Calculated properties

We ran MS-PBEl on PbTe3 [P4/mmm, no. 123] and found that its volume of the conventional unit cell is 132.2 Å³ and its number of formula units Z is 1.
We ran DFT (PBEsol) on NbVS4 [P2/m, no. 10] and found that its volume of the conventional unit cell is 103.4 Å³ and its number of formula units Z is 1.
We ran DFT (r2SCAN) on SiSn [P63mc, no. 186] and found that its volume of the conventional unit cell (4 atoms) is 108.7 Å³.
We ran DFT (PBEsol) on InRh2Nb2 [I4/mmm, no. 139] and found that its volume of the conventional unit cell (Z = 2) is 165.0 Å³.
We ran DFT (PBEsol) on GaN and found that its volume of the conventional unit cell (4 atoms) is 45.43 Å³ and its volume per atom is 11.36 Å³.
We ran DFT (r2SCAN) on Li3Sn [R-3m] and found that its volume of the conventional unit cell (hexagonal axes) is 860.2 Å³ and its number of atoms in the cell is 48.
We ran DFT (PBE) on rock-salt ZrC and found that its volume of the conventional unit cell is 103.9 Å³ and its number of atoms in the cell is 8.
We ran DFT (r2SCAN) on AlGa2B2As5 [R3m, no. 160] and found that its volume of the conventional unit cell (hexagonal axes) is 572.5 Å³, its number of atoms in the cell is 30 and its volume per atom is 19.08 Å³.
We ran DFT (PBEsol) on Hf5Mn4Ru [P4/mmm] and found that its volume of the conventional unit cell (Z = 1) is 154.4 Å³.
When Si8SbAs [R3m] is calculated with r²SCAN+rVV10, the volume of the conventional unit cell (hexagonal axes, 30 atoms) is 666.3 Å³.
We ran DFT (r2SCAN) on AlCuK2C6 [Imma, no. 74] and found that its volume of the conventional unit cell (40 atoms) is 734.0 Å³.
When HfPbO3 [P21/m, no. 11] is calculated with DFT (r2SCAN), the volume of the conventional unit cell is 150.2 Å³, the number of formula units Z is 2 and the volume per atom is 15.02 Å³.
When GaCuO2 [I-42d, no. 122] is calculated with DFT (PBEsol), the volume of the conventional unit cell is 186.6 Å³ and the number of formula units Z is 4.
We ran r²SCAN+U+rVV10 on V2ZrO6 [P21/c, no. 14] and found that its volume of the conventional unit cell (Z = 4) is 367.9 Å³ and its volume per atom is 10.22 Å³.
We ran r²SCAN+rVV10 on PdTl2Cl6 [Fm-3m, no. 225] and found that its volume of the conventional unit cell is 904.0 Å³ and its number of formula units Z is 4.
We ran DFT (PBEsol) on AlInAsSb [R3m, no. 160] and found that its volume of the conventional unit cell (hexagonal axes) is 342.5 Å³ and its number of atoms in the cell is 12.
When TlAgSe2 [R-3m, no. 166] is calculated with PET-OMat-S (machine-learned potential), the volume of the conventional unit cell (hexagonal axes) is 288.7 Å³ and the number of formula units Z is 3.
When Ag2Mo [R-3m, no. 166] is calculated with PET-MAD-S 1.6 (machine-learned potential), the volume of the conventional unit cell (hexagonal axes, Z = 3) is 149.6 Å³ and the volume per atom is 16.62 Å³.
When HfSrO3 [P4/mbm, no. 127] is calculated with SevenNet-0 (machine-learned potential), the volume of the conventional unit cell is 139.6 Å³, the number of atoms in the cell is 10 and the volume per atom is 13.96 Å³.
We ran DFT (PBEsol) on Zn4SnTe5 [P3m1, no. 156] and found that its volume of the conventional unit cell (Z = 2) is 609.4 Å³.
When SnMn3C [Pm-3m, no. 221] is calculated with DFT (PBE), the volume of the conventional unit cell is 58.82 Å³ and the number of formula units Z is 1.
We ran DFT (r2SCAN) on CuRuSc2 [P4/mmm, no. 123] and found that its volume of the conventional unit cell (4 atoms) is 66.88 Å³ and its volume per atom is 16.72 Å³.
We ran r²SCAN+D4 on Hf4AsN4Br2 [P63/mmc, no. 194] and found that its volume of the conventional unit cell (22 atoms) is 372.5 Å³.
We ran DFT (PBE) on SnTiSr2O6 [I4/m, no. 87] and found that its volume of the conventional unit cell is 258.7 Å³ and its number of formula units Z is 2.
We ran PET-OMat-S (machine-learned potential) on NiB2 [Pmmn, no. 59] and found that its volume of the conventional unit cell is 48.05 Å³ and its number of atoms in the cell is 6.
We ran r²SCAN+rVV10 on Bi2In5Te [I4/mcm, no. 140] and found that its volume of the conventional unit cell is 911.7 Å³ and its number of formula units Z is 4.
When Zn2CdAs2 [P-42m, no. 111] is calculated with SevenNet-0 (machine-learned potential), the volume of the conventional unit cell (Z = 2) is 232.8 Å³.
We ran DFT (r2SCAN) on BiAgSTe [R3m, no. 160] and found that its volume of the conventional unit cell (hexagonal axes, 12 atoms) is 309.0 Å³.
We ran PET-MAD-S 1.6 (machine-learned potential) on Ba2La2Cu2S4TeSe [Amm2] and found that its volume of the conventional unit cell is 677.5 Å³ and its number of formula units Z is 2.
We ran DFT-LDA on PbMgSe2 [R3m, no. 160] and found that its volume of the conventional unit cell (hexagonal axes) is 373.4 Å³ and its number of formula units Z is 3.
We ran hybrid DFT (HSE06) on Tl3H2F [I4/mmm, no. 139] (remark: doubtful: it relaxed to a cell whose proportions differ from the given one's by over 8%) and found that its volume of the conventional unit cell (Z = 2) is 300.9 Å³ and its volume per atom is 25.08 Å³.
We ran DFT (PBEsol) on KNaSrSn [F-43m] and found that its volume of the conventional unit cell (Z = 4) is 519.4 Å³.